Computed values

HSE06 predicts that cubic Ca2AuP [Fm-3m] has a theoretical band gap of 0.65 eV.

optB88-vdW predicts that keatite (silicon dioxide) [P4_32_12] has a theoretical band gap of 5.69 eV. In the lab, SiO2 (quartz, P3121) shows a band gap of 9.0 eV (approximate).

r2SCAN gives tetragonal Y3Si2 [P4/mbm] a d ln M/d ln V of 0.68 and a bulk modulus B of 78.8 GPa.

r2SCAN gives orthorhombic praseodymium metaphosphate [C222_1] a refractive index for light polarized along the a axis of 1.650, an index of refraction for b-polarized light of 1.635 and a n (E ∥ c) of 1.596.

HSE06 predicts that trigonal HfMo3Se2Te6 [P3m1] has a density of electronic states g(E) within roughly 0.4 eV on either side of the Fermi level of 0.126 states/eV per atom.

r2SCAN predicts that tetragonal LaZrIr [P4/nmm] has a plasma energy ħω_p of 4.47 eV, an rms Fermi velocity ⟨v_F²⟩^(1/2) of 4.15 ×10⁵ m/s, a ρ_0λ product of 11.0 ×10⁻¹⁶ Ω m², a minimum unscreened plasma frequency of 4.29 eV, a largest intraband plasma frequency of 4.79 eV and a ρλ along the most favorable axis of 10.1 ×10⁻¹⁶ Ω m².

r2SCAN predicts that beta-sodium trioxovanadate(V) [Pnma] has an energy above the convex hull of 10 meV atom⁻¹, an E_coh per atom of 5.35 eV/atom and a ρ of 2.96 g/cm^3. In the lab, it shows a density of 2.92 g/cm³ (β, metamunirite, calculated from unit cell, X-ray).

HSE06 with spin–orbit coupling predicts that the Ga0.5625Al0.4375N/AlN heterojunction, strained to Al0.625Ga0.375N (0001) (remark: this method failed a lab check: barrier for holes) has a VBM of Ga0.5625Al0.4375N relative to AlN of 0.334 eV.

r2SCAN+rVV10 gives monoclinic MoMn2As2 [Cm] a volume per atom of 16.2 Å^3/atom.

r2SCAN+U gives monoclinic neptunium(V) oxide [P2/c] an energy above the convex hull of 0.0 meV atom⁻¹ and a ρ of 8.09 g/cm^3. Measurements on it find a density of 8.18 g/cm³ (monoclinic).

r2SCAN shifted to the HSE06 gap predicts that monoclinic germanium oxide [C2/c] has a threshold energy for direct absorption of 1 per micrometer of 5.48 eV, a theoretical blueshift of the absorption onset from the bandgap of 0.29 eV, a threshold energy for direct absorption of 10 per micrometer of 6.02 eV, a direct absorption coefficient at 589 nm of 0.00 per μm and a limiting efficiency of a 0.5-micrometre-thick solar cell based on the direct absorption spectrum of 0.0 %.

r2SCAN+rVV10 gives Cmcm ZrSi2(021) on I4/mcm CuAl2(110) a work of separation of 2.15 J m⁻², a shortest interatomic distance across the interface of 2.37 Å and a work function of ZrSi2 minus that of CuAl2 of 0.37 eV.